Formula; Space group; Theory; Result
Ag1 S1 Sc1 Se1; R3m; LAK; "unit cell volume (hexagonal axes, Z = 3) 281.5 Å³; volume per atom 23.46 Å³"
Ag2 In3 Na1 S6; C2/m; DFT (PBEsol); unit cell volume (24 atoms) 470.8 Å³
As1 La8 S3 Se4; R-3m; r2SCAN+rVV10; "unit cell volume (hexagonal axes) 1307 Å³; number of formula units Z 3"
Cs1 Cu3 O2; P-3m1; SevenNet-l3i5 (machine-learned potential); unit cell volume (6 atoms) 131.3 Å³
sodium bismuth titanate (NaBiTi2O6); Pmc2_1; r2SCAN meta-GGA; unit cell volume (Z = 2) 232.0 Å³
titanium diboride (TiB2); I4_1/amd; vdW-DF3-opt2; "unit cell volume 101.2 Å³; number of formula units Z 4; volume per atom 8.437 Å³"
Ag2 Al1 F6 Na1; Fm-3m; DFT (PBE); "unit cell volume 528.0 Å³; number of formula units Z 4"
Ga1 Gd3 O1; Pm-3m; MACE-MPA-0 (machine-learned potential); "unit cell volume 110.2 Å³; number of formula units Z 1; volume per atom 22.03 Å³"
As2 Ga1 In2 Sb1; P3m1; PET-OMAD-S (machine-learned potential); unit cell volume (6 atoms) 170.8 Å³
MgAg2Se4; I41/a; HSE06 hybrid DFT; "unit cell volume 630.9 Å³; number of formula units Z 4"
Fe2P-type Pt2Ge; -; r2SCAN0; "unit cell volume 135.8 Å³; number of atoms in the cell 9; volume per atom 15.09 Å³"
Cl2 F1 La1; R3m; HSE06+D3; "unit cell volume (hexagonal axes) 294.1 Å³; number of formula units Z 3"
Al2B4N5As; R3; r2SCAN meta-GGA; "unit cell volume (hexagonal axes) 326.8 Å³; number of formula units Z 3"
B20 NiSi; P213; PET-OMAD-S (machine-learned potential); "unit cell volume 89.32 Å³; number of formula units Z 4"
ordered Al0.75In0.25P0.5As0.25Sb0.25; P1; GFN1-xTB (tight binding); "unit cell volume 181.4 Å³; number of atoms in the cell 8"
Cu1 Ga1 Hg1 Te4 Zn1; I-4; HSE06 hybrid DFT; unit cell volume (16 atoms) 475.8 Å³